DFT-r2SCAN predicts that Ca2Zn3Ga5 [P-4m2] has a shear modulus of 30.1 GPa, a Young's modulus of 78.2 GPa, a Poisson ratio of 0.30, a density of 5.46 g/cm³, a hydrostatic bulk modulus of 63.6 GPa and a universal anisotropy index of 0.07. DFT-r2SCAN predicts that Mg2GaNbN4 [Pmn21] has a shear modulus of 66.2 GPa, a Young's modulus of 173 GPa, a Poisson ratio of 0.30, a density of 4.39 g/cm³, a hydrostatic bulk modulus of 145 GPa and a universal anisotropy index of 0.13. DFT-r2SCAN predicts that Sc5ZrCo6 [Cmmm] has a shear modulus of 68.5 GPa, a Young's modulus of 170 GPa, a Poisson ratio of 0.24, a density of 5.93 g/cm³, a hydrostatic bulk modulus of 108 GPa and a universal anisotropy index of 0.04. r²SCAN+rVV10 predicts that YMgSb [I4/mmm] has a shear modulus of 39.6 GPa, a Young's modulus of 99.3 GPa, a Poisson ratio of 0.25, a density of 5.25 g/cm³, a hydrostatic bulk modulus of 67.2 GPa and a universal anisotropy index of 0.77.